Calculated properties

Q: What does HSE06 give for CaSn2 (space group P-3m1, #164) (+4.5% strain along [11-20], no Poisson relaxation)?
A: The calculated VBM–CBM gap is 0.00 eV.

Q: What does HSE06 give for LiZr3Co3SnBi2 (space group P3m1, #156)?
A: The calculated VBM–CBM gap is 1.23 eV.

Task: estimate the HSE06 result for Sc2PtSi2 (space group Immm).
Answer: calculated VBM–CBM gap 0.00 eV

Q: What does mBEEF give for SrEuCa2Mg2P2As2 (space group Cm, #8) (superlattice, 1/1 stacking)?
A: The calculated VBM–CBM gap is 0.15 eV.

Task: estimate the HSE06 result for FePt2Pd6 (space group C2/m, #12) ([001], [010] shear strain component = +1.5%).
Answer: calculated VBM–CBM gap 0.00 eV

Task: estimate the r²SCAN result for La3Pd4Al2 (space group C2/m, #12).
Answer: calculated VBM–CBM gap 0.00 eV

Q: What does HSE06 give for Ag2Cr2SiS6 (space group C2/m)?
A: The calculated VBM–CBM gap is 2.48 eV.

Q: What does HSE06 give for Li3Fe4CrO8 (space group C2/m, #12)?
A: The calculated VBM–CBM gap is 0.80 eV.

Task: estimate the r²SCAN result for Eu2NiPdGa4 (space group Amm2, #38).
Answer: calculated VBM–CBM gap 0.00 eV

Q: What does r²SCAN give for Hf3ZrTi2Au3Cu3 (space group Cmm2, #35) (+2.4% strain along [001], no Poisson relaxation)?
A: The calculated VBM–CBM gap is 0.00 eV.

Measurements on V2O5 (Pmmn) find a band gap of 2.35 eV.
Q: What does PBEsol give for α-V2O5?
A: The calculated VBM–CBM gap is 1.82 eV.

Task: estimate the HISS result for RbNa2SbO4 (space group I-42m, #121) (biaxial ε∥ = +3%, (001) plane).
Answer: calculated VBM–CBM gap 5.23 eV

Task: estimate the r²SCAN result for SrBa3S4 (space group R-3m, #166) (constrained to the SrPb3S4 lattice).
Answer: calculated VBM–CBM gap 2.26 eV

Q: What does r²SCAN+SOC give for LaZn4Ga2 (space group Cmmm) (at 5 GPa)?
A: The calculated VBM–CBM gap is 0.00 eV.

Q: What does HSE06 give for TiInCl6 (space group R-3, #148)?
A: The calculated VBM–CBM gap is 0.00 eV.

Task: estimate the HSE06 result for Cs4Hg2PbSn (space group Amm2, #38).
Answer: calculated VBM–CBM gap 0.74 eV